Compound; Space group; System; Theory; Remark; Result
tetragonal HgCd2F6; P42/mnm; -; r²SCAN shifted to the HSE06 gap; -; "direct absorption edge (α = 1 μm⁻¹) 4.63 eV; theoretical absorption threshold measured from the band-gap energy 0.86 eV; direct absorption edge (α = 10 μm⁻¹) 5.75 eV; α_direct at λ = 589 nm 0.00 per μm; ideal PCE at 0.5 μm absorber thickness (direct transitions only) 0.0 %"
orthorhombic Sr2Pb; Pnma; electrons in the conduction band; r²SCAN with spin–orbit coupling; The undoped crystal's own electrons and holes change the coefficient by 10 μV/K or more up to 10¹⁸ per cm³ at 600 K and up to 10¹⁹ at 900 K, and the second set's often at heavier doping and lower temperature too. Those values hang on the gap, and on giving electrons and holes the same relaxation time. r2SCAN usually makes a gap too narrow. HSE06 gives these bands a gap of 0.12 eV; "Seebeck coefficient at 300 K and a carrier concentration of 1e+18 cm⁻³ -252 uV/K; Seebeck coefficient at 300 K and a carrier concentration of 1e+19 cm⁻³ -151 uV/K; Seebeck coefficient at 300 K and a carrier concentration of 1e+20 cm⁻³ -75 uV/K; Seebeck coefficient at 300 K and a carrier concentration of 1e+21 cm⁻³ -36 uV/K"
Ca3Cu2Zn2P4; P-3m1; at 600 K; DFT-r2SCAN; -; "frequency below which phonons contribute 50% of κL 71 cm⁻¹; frequency below which phonons contribute 90% of κL 134 cm⁻¹"
Pnnm PtGe2(010) on a Fm-3m MgO(100) substrate; -; -; r²SCAN+rVV10; this method failed a lab check: work of separation; work of separation per unit area 0.725 J/m2